DFT results

[r2SCAN+U] trigonal PuSrCsBr₆ (space group #163): energy above the hull (EAH) = 28 meV per atom, ρ = 3.85 g/cm³
[r2SCAN+U+rVV10] monoclinic C₄H₆NiO₆ (space group #14): energy above the hull (EAH) = 146 meV per atom, ρ = 2.38 g/cm³
[r2SCAN meta-GGA] Sc2S3 (space group C2/m): energy above the hull (EAH) = 0.0 meV per atom, cohesion energy = 5.58 eV atom⁻¹, ρ = 2.90 g/cm³; vs experimental value: Sc2S3 (Fddd): cohesive energy = 5.71 eV per atom (heats of formation); Sc2S3 (orthorhombic, Fddd): density = 2.91 g/cm³ (298 K)
[r2SCAN+rVV10] Na2LiGaI4 (space group P2/m): energy above the hull (EAH) = 58 meV per atom, cohesion energy = 2.71 eV atom⁻¹, ρ = 4.08 g/cm³, formation enthalpy with spin-orbit coupling = -1.109 eV atom⁻¹
[r2SCAN+U] tetragonal FeNiMg₁₄O₁₆ (space group #123): energy above the hull (EAH) = 10 meV per atom, ρ = 3.95 g/cm³
[r2SCAN+rVV10] monoclinic PbKRb₂Cl₆ (space group #14): energy above the hull (EAH) = 52 meV per atom, cohesion energy = 3.18 eV atom⁻¹, ρ = 3.24 g/cm³, formation enthalpy with spin-orbit coupling = -1.798 eV atom⁻¹
[r2SCAN+rVV10] CsNaNpBr6 (space group P-31c): energy above the hull (EAH) = 47 meV per atom, cohesion energy = 3.52 eV atom⁻¹, ρ = 3.92 g/cm³, formation enthalpy with spin-orbit coupling = -1.772 eV atom⁻¹
[r2SCAN+rVV10] monoclinic Cd₂AsCl₂ (space group #14): energy above the hull (EAH) = 3 meV per atom, cohesion energy = 2.58 eV atom⁻¹, ρ = 4.83 g/cm³
[r2SCAN+rVV10] rhombohedral Tl₂GeTeO₆ (space group #146): energy above the hull (EAH) = 0.0 meV per atom, cohesion energy = 4.17 eV atom⁻¹, ρ = 7.15 g/cm³, formation enthalpy with spin-orbit coupling = -1.291 eV atom⁻¹
[r2SCAN meta-GGA] BeInF3 (space group Pnma): energy above the hull (EAH) = 72 meV per atom, cohesion energy = 4.55 eV atom⁻¹, ρ = 4.13 g/cm³
[r2SCAN+U] tetragonal MnSrF₄ (space group #140): energy above the hull (EAH) = 47 meV per atom, ρ = 4.17 g/cm³
[r2SCAN+rVV10] triclinic C₂₂H₁₈N₄O₆ (space group #2): energy above the hull (EAH) = 272 meV per atom, cohesion energy = 5.15 eV atom⁻¹, ρ = 1.58 g/cm³
[r2SCAN+rVV10] Li2CeI8 (space group C2/m): energy above the hull (EAH) = 92 meV per atom, cohesion energy = 2.76 eV atom⁻¹, ρ = 3.95 g/cm³, formation enthalpy with spin-orbit coupling = -1.004 eV atom⁻¹
[r2SCAN+rVV10] Rb3Y3ThTe8 (space group R-3m): energy above the hull (EAH) = 8 meV per atom, cohesion energy = 4.40 eV atom⁻¹, ρ = 5.01 g/cm³, formation enthalpy with spin-orbit coupling = -1.598 eV atom⁻¹
[r2SCAN+U] Sr2TaMoO6 (space group Fm-3m): energy above the hull (EAH) = 22 meV per atom, ρ = 6.85 g/cm³, formation enthalpy with spin-orbit coupling = -3.076 eV atom⁻¹
[r2SCAN+rVV10] CsAuPuSe3 (space group Cmcm): energy above the hull (EAH) = 0.0 meV per atom, cohesion energy = 4.03 eV atom⁻¹, ρ = 7.60 g/cm³, formation enthalpy with spin-orbit coupling = -1.301 eV atom⁻¹